crystal & symmetry & case & theory & remark & result \\
\hline
CaAl2Ge2 & P-3m1 & - & DFT-r2SCAN & - & mean Bader charge (Ca) 1.41 e; mean Bader charge (Al) 1.79 e; mean Bader charge (Ge) -2.50 e \\
CaCs2FeI6 & C2/m & - & r²SCAN+U+rVV10 & - & distance to the next valence band of its spin 0.01 eV \\
melt-quenched amorphous Fe–Co–Ta (76 at.% Fe, 13 at.% Co and 11 at.% Ta) & - & - & DFT-r2SCAN & a learned potential made the glass; some cells are partly ordered & harmonic heat capacity (500 K) 0.346 J/(g K); harmonic heat capacity (600 K) 0.349 J/(g K) \\
Cl3La3N2 & Cmcm & - & DFT-HSE06 & - & calculated band gap 2.25 eV \\
AgAlMg2Te4 & I-42m & Sb atom occupying a Te lattice site, 1/20 substitution & AM05 & - & net spin moment of the cell 0.999 μB; largest spin moment on one atom 0.203 μB \\
CdP4Si2Zn & I-4 & - & DFT-r2SCAN & - & refractive indices for light polarised (across c) 3.105; refractive indices for light polarised (along c) 3.098 \\
Hf2Ru3Zr & P-3m1 & - & DFT-r2SCAN & - & states at the Fermi level per eV per atom of its element (Hf 5d) 0.14; states at the Fermi level per eV per atom of its element (Zr 4d) 0.18; states at the Fermi level per eV per atom of its element (Ru 4d) 0.12 \\
baddeleyite-type hafnia & - & defect pair of an Y atom occupying a Hf lattice site and a N atom occupying an O lattice site & PBE0 & N_O(+5) may not be converged & binding energy (positive if they attract) (N_O(+5) + Y_Hf(-1) → N_O–Y_Hf(+4)) 1.40 eV \\
K2SnGeBr6 & R3 & - & r²SCAN+rVV10 & - & nearest neighbours (Ge–Br) 2.59 Å; nearest neighbours (Sn–Br) 2.76 Å; nearest neighbours (K–Br) 3.26 Å \\
As2NbRuSr & I-4m2 & - & DFT-r2SCAN & - & interband ε2 (3 eV) 11; interband ε2 (5 eV) 7.7 \\
Ag2MgSe4Sn & I-42m & - & r²SCAN+rVV10 and r²SCAN & - & electron Frohlich coupling 0.222; electron polaron binding 6.0 meV; electron polaron mass 0.10 m_e; hole Frohlich coupling 0.555; hole polaron binding 15 meV; hole polaron mass 0.79 m_e \\
Br2Fr & I4/mmm & - & r²SCAN+rVV10 shifted to the HSE06 gap & - & refractive index at 589 nm (across c) 1.68; refractive index at 589 nm (along c) 3.71 \\